triclinic YAg2CuF8 (No. 2), (001) surface, a half-occupied layer of Cu termination above F; DFT (r2SCAN); surface energy: 0.6 J/m2
orthorhombic CrAgGe2 (No. 38); DFT (r2SCAN); magnetic moment: 0.0 μB/atom
NpCl2F5 (P-1); r²SCAN+rVV10; sizes of spin moments (with spin-orbit coupling, Np): 1.62 μB
orthorhombic ZrTiO4 (No. 51), (2,2) superlattice; hybrid DFT (HSE06); mean distance from Zr to its 6 nearest neighbours: 2.062 Å
orthorhombic TiWB3 (No. 63); DFT (r2SCAN); bulk modulus: 305 GPa
cubic Hf6Rh7Ga16 (No. 225); DFT (r2SCAN); shear modulus: 55 GPa
cubic Zr6RuBr15 (No. 229); r²SCAN+rVV10; electrons per atom (filled shells, Zr 4d): 2.7; electrons per atom (filled shells, Ru 4d): 7.2; band centre from the Fermi level (filled shells, Ru 4d): -2.67 eV; electrons per atom (filled shells, Br 4p): 5.3; band centre from the Fermi level (filled shells, Br 4p): -3.71 eV
tetragonal SrAl2Se4 (No. 97); rVV10 (remark: doubtful: it includes the strain energy of another functional's geometry); formation energy: -1.3 eV/atom
Ba(110)/Ti2N(101) stack; r²SCAN+rVV10; work of separation: 1.66 J/m²; work of adhesion (at most twice the metal's surface energy): 0.80 J/m²; contact angle: 0 degrees; spacing: 2.16 Å
orthorhombic CsAuS (No. 63); r²SCAN+rVV10; highest phonon frequency: 340 cm-1; highest longitudinal phonon frequency at gamma: 340 cm-1; mean phonon frequency: 126 cm-1; Debye temperature of the mean phonon frequency: 242 K; widest phonon gap: 127 cm-1; zero point energy: 23.5 meV/atom
NZP-type CaTi4(PO4)6, for T = 300 K; DFT (r2SCAN); frequency below which heat is carried in 100 nm grains (50%): 104 cm-1; frequency below which heat is carried in 100 nm grains (90%): 384 cm-1
UV3O10 (P-1); r²SCAN+U; electrons per atom (filled shells, O 2p): 4.6; band centre from the valence band top (filled shells, O 2p): -3.74 eV
monoclinic MgF2·2H2O (No. 12); r²SCAN+rVV10 shifted to the HSE06 gap; refractive index at long wavelengths: 1.42; electronic permittivity: 2.03; refractive index at 589 nm: 1.43; birefringence at long wavelengths: 0.065; birefringence at 589 nm: 0.065; Abbe number: 110
LiHf3Re2 (Fd-3m); DFT (r2SCAN); shear modulus: 45 GPa; Young's modulus: 124 GPa
triclinic AsTeS2 (No. 1); rVV10; theoretical widest gap near the Fermi level: 0.572 eV; theoretical gap between filled and empty levels: 0.572 eV
monoclinic MnSiF6 (No. 14); r²SCAN+SOC; magnetic anisotropy constant: 0.0096 MJ/m³; magnetic anisotropy energy: 0.0059 meV per magnetic atom
monoclinic GaSbO4 (No. 14); DFT (r2SCAN); electron effective mass: 0.27 m_e
tetragonal DyIrSi3 (No. 107); r²SCAN+SOC (remark: The undoped crystal's own electrons and holes change the coefficient by 10 μV/K or more up to 10²¹ per cm³ at 300 K, up to 10²¹ at 600 K and up to 10²¹ at 900 K, and the second set's often at heavier doping and lower temperature too. Those values hang on the overlap, and on giving electrons and holes the same relaxation time. In the DFT code and without spin-orbit coupling, HSE06 gives these bands no gap); undoped Seebeck coefficient with scattering by density of states (300 K): 7 μV/K; undoped Seebeck coefficient with scattering by density of states (600 K): 11 μV/K; undoped Seebeck coefficient with scattering by density of states (900 K): 14 μV/K
B3Al4As6P (Imm2); DFT (PBEsol); theoretical band gap: 0.2 eV
m-ZrO2, Ta replacing Zr next to N replacing O; hybrid DFT (HSE06) (remark: N_O–Ta_Zr(+6) may not be converged); net spin moment (charge +6): 0 μB
orthorhombic FeAl2 (No. 62); DFT (r2SCAN); resistivity times mean free path along worst axis: 34.4 ×10⁻¹⁶ Ω m²
monoclinic MnSiB (No. 11); DFT (r2SCAN); log moment slope with log volume: 12.8; hydrostatic bulk modulus: 210 GPa
orthorhombic BeBrCl (No. 46); r²SCAN+rVV10; distance to the next valence band: 0.06 eV
tetragonal Ta3PdAg (No. 107); DFT (r2SCAN); field gradient Vzz (Pd): -5.91 ×10²¹ V/m²; field gradient's asymmetry (Pd): 0.00; quadrupole coupling size (Pd): 94.3 MHz; highest NQR line (Pd): 28.3 MHz; field gradient Vzz (Ag): -2.83 ×10²¹ V/m²; field gradient's asymmetry (Ag): 0.00
rhombohedral Be3ZnS2Se2 (No. 160); LAK; theoretical smallest direct gap: 3.802 eV
monoclinic YCo3O6 (No. 12), for T = 600 K; r²SCAN+U; frequency below which heat is carried in 100 nm grains (50%): 195 cm-1; frequency below which heat is carried in 100 nm grains (90%): 358 cm-1
monoclinic Cs4Si2As3P (No. 8); DFT (PBEsol); formation energy: -0.5 eV/atom
orthorhombic HfZrRh2 (No. 63); DFT (r2SCAN); states at the Fermi level: 0.37 per eV per atom
rhombohedral BaPt3 (No. 166); DFT (r2SCAN); lowest optical phonon at the zone centre (negative if imaginary): 27.57 cm⁻¹
tetragonal Sr2Ca2BiSbO (No. 107), conduction electrons; HSE06+SOC; Seebeck coefficient at 900 K (doping 1e+18 per cm³): -468 μV/K; Seebeck coefficient at 900 K (doping 1e+19 per cm³): -285 μV/K; Seebeck coefficient at 900 K (doping 1e+20 per cm³): -123 μV/K
rhombohedral V7Co6 (No. 166), (10-11) surface, 4.0 Å thick film; hybrid DFT (HSE06); work function: 3.9 eV
monoclinic BaLa4Te5 (No. 12); r²SCAN+rVV10; theoretical band gap: 0.0 eV